Computed values

Calculations on LiMg2Sn2 in P-3m1 with r²SCAN yield a net magnetization of 0.00 Bohr magnetons per atom.
Calculations on Ca2MgWO6 in P21/c with r2SCAN+U yield a net magnetization of 0.00 Bohr magnetons per atom.
Calculations on Cs2LiScCl6 in Fm-3m with HSE yield a net magnetization of 0.00 Bohr magnetons per atom.
Calculations on Cu2GaBS4 in I-42m with r²SCAN yield a net magnetization of 0.00 Bohr magnetons per atom.
Calculations on NaTaO2 in R3m with r²SCAN yield a net magnetization of 0.00 Bohr magnetons per atom.
Calculations on Cu3TeS3Cl in R3m with r2SCAN+rVV10 yield a net magnetization of 0.00 Bohr magnetons per atom.
With r²SCAN, we obtain for K2Mg3AgSb3 in P-6 a net magnetization of 0.00 Bohr magnetons per atom.
Calculations on Li2AgSb in F-43m with HSE yield a net magnetization of 0.00 Bohr magnetons per atom.
Calculations on KTaN2 in I-42d with r2SCANh yield a net magnetization of 0.00 Bohr magnetons per atom.
With r2SCAN+rVV10, we obtain for Cu2GeBr4 in Cmmm a net magnetization of 0.00 Bohr magnetons per atom.
Calculations on zirconium oxysulfide in Pnma with r2SCAN+rVV10 yield a net magnetization of 0.00 Bohr magnetons per atom.
Calculations on antiperovskite La3InN with GGA-PBE yield a net magnetization of 0.00 Bohr magnetons per atom.